Calculated properties

Pt3Ni8Nb [P3m1] by r²SCAN -> unit cell volume 145.8 Å³, number of formula units Z 1
La2Sr3As4 [C2/m] by r²SCAN -> unit cell volume 2324 Å³, number of atoms in the cell 72
InB7N8 [Amm2] by rev-vdW-DF2 -> unit cell volume (Z = 2) 311.9 Å³
GaInSc2N4 [R3m] by vdW-DF3-opt2 -> unit cell volume (hexagonal axes) 270.0 Å³, number of atoms in the cell 24
SnThCs2S4 [P2/m] by HSE06 -> unit cell volume (Z = 1) 253.0 Å³
Ga3InTe10 [Cm] by r²SCAN+D3(BJ) -> unit cell volume 931.8 Å³, number of formula units Z 2, volume per atom 33.28 Å³
HfYF7 [P21] by r²SCAN -> unit cell volume 276.3 Å³, number of atoms in the cell 18
Al5AsTe4 [Immm] by PET-OMAD-S (machine-learned potential) -> unit cell volume (Z = 2) 455.6 Å³
AuPt [P4/mmm] by EAM (force field) -> unit cell volume 34.10 Å³, number of formula units Z 1, volume per atom 17.05 Å³
InAu4Sc [I-4] by r²SCAN -> unit cell volume (Z = 2) 231.1 Å³
Ag3Si2 [R-3m] by r²SCAN+SOC -> unit cell volume (hexagonal axes) 245.2 Å³, number of formula units Z 3
GeSb2S2Te2 [R3m] by LDA -> unit cell volume (hexagonal axes, 21 atoms) 542.0 Å³
ordered Ga0.125Al0.875As [P3m1] by r²SCAN -> unit cell volume 366.0 Å³, number of atoms in the cell 16
Fe2PtNi5 [Pmm2] by PET-OMat-S (machine-learned potential) -> unit cell volume (16 atoms) 187.6 Å³, volume per atom 11.72 Å³
Ge3As6S [P21/m] by r²SCAN+rVV10 -> unit cell volume 1015 Å³, number of atoms in the cell 40
C22H24O4 [P-1] by r²SCAN+D3(BJ) -> unit cell volume 905.6 Å³, number of formula units Z 2, volume per atom 9.056 Å³
Ni2BiPbO6 [R3] by r²SCAN -> unit cell volume (hexagonal axes, Z = 3) 354.3 Å³
PtRuS4 [Cmmm] by GGA-PBEsol -> unit cell volume 209.9 Å³, number of formula units Z 2
Cr2Mo5WN8 [Cm] by GGA-PBEsol -> unit cell volume 301.0 Å³, number of atoms in the cell 32
ordered In0.25Ga0.75P [Pm] by GFN1-xTB (tight binding) -> unit cell volume 185.3 Å³, number of atoms in the cell 8, volume per atom 23.16 Å³
TiHfN [Cmmm] by GGA-PBEsol -> unit cell volume (Z = 4) 162.5 Å³, volume per atom 13.54 Å³
TiFe2O5 [Cc] by r²SCAN+U -> unit cell volume 336.3 Å³, number of atoms in the cell 32
Al2Ba3As4 [Pnma] by HSEsol -> unit cell volume (Z = 4) 1025 Å³
IrAgF6 [R-3] by r²SCAN -> unit cell volume (hexagonal axes, 24 atoms) 343.0 Å³
BaPo [Fm-3m] by HSE06 -> unit cell volume (8 atoms) 371.4 Å³, volume per atom 46.42 Å³
Al4Zn2Ba [Cmmm] by r²SCAN -> unit cell volume 285.9 Å³, number of atoms in the cell 14
Fe2RbTe3 [Cmcm] by r²SCAN+rVV10 -> unit cell volume 753.8 Å³, number of atoms in the cell 24, volume per atom 31.41 Å³
CoIrGe2 [Fm-3m] by PET-OMat-S (machine-learned potential) -> unit cell volume 225.2 Å³, number of atoms in the cell 16
GaInSb2 [P3m1] by GGA-PBE -> unit cell volume 133.1 Å³, number of formula units Z 1, volume per atom 33.27 Å³
Heusler PbPd2Y [Fm-3m] by r²SCAN -> unit cell volume 320.3 Å³, number of atoms in the cell 16
n = 2 Ruddlesden–Popper Ti2Sr3O7 by HSE06 -> unit cell volume (24 atoms) 307.4 Å³
Th3YCa2Sb6 [C2/c] by r²SCAN -> unit cell volume (48 atoms) 1545 Å³